According to LDA, NbTiCrN₃ (I4mm) (remark: not the ground state) has a unit cell volume (Z = 2) of 111.6 Å³ and a volume per atom of 9.304 Å³.
At the r²SCAN level, half-Heusler SnPtZr shows a volume of the unit cell of 259.7 Å³, a number of atoms in the cell of 12 and a volume per atom of 21.64 Å³.
According to GGA-PBEsol, NbFr₂SeBr₅ (I4mm) has a unit cell volume of 624.6 Å³, a number of atoms in the cell of 18 and a volume per atom of 34.70 Å³.
According to HSE06+D3, tetragonal CHN (I4mm) (remark: doubtful: two programs disagree under rVV10) has a unit cell volume (Z = 2) of 83.20 Å³.
At the GGA-PBEsol level, VTi₂ZrHfN₅ (Imm2) shows a volume of the conventional unit cell (Z = 2) of 203.0 Å³ and a volume per atom of 10.15 Å³.
At the r²SCAN level, TaYN₂ (R3̄m) shows a conventional cell volume (hexagonal axes, 12 atoms) of 145.9 Å³ and a volume per atom of 12.15 Å³.
According to HSE12s, Au4CuIn (Cmmm) has a unit cell volume (12 atoms) of 208.5 Å³.
According to r²SCAN, CuCo₂Ge₂ (P6̄m2) has a volume of the conventional unit cell of 66.15 Å³ and a number of formula units Z of 1.
At the r²SCAN level, Sn₂TlTe₃ (P3̄m1) shows a unit cell volume of 197.6 Å³ and a number of formula units Z of 1.
According to r²SCAN, AuNaGe (Imm2) has a volume of the conventional unit cell (Z = 4) of 240.8 Å³.
According to PET-OMAD-S (machine-learned potential), Ni3Sn-type InTi₃ has a volume of the unit cell (Z = 2) of 139.7 Å³.
According to r²SCAN+rVV10, clinoenstatite (MgSiO₃) (P2₁/c) has a unit cell volume of 411.0 Å³ and a number of atoms in the cell of 40.
At the PBE+D3(BJ) level, SnHfS₂Se₂ (P2/m) shows a conventional cell volume (Z = 1) of 143.3 Å³.
According to SCAN, corundum-type V₂O₃ has a volume of the conventional unit cell (hexagonal axes) of 300.0 Å³ and a number of atoms in the cell of 30.
According to PET-OMAD-S (machine-learned potential), NbZr₂ScC₄ (Cmmm) has a unit cell volume of 194.1 Å³ and a number of formula units Z of 2.
At the GGA-PBEsol level, BaGeF (R-3m) shows a conventional cell volume (hexagonal axes) of 418.4 Å³ and a number of formula units Z of 6.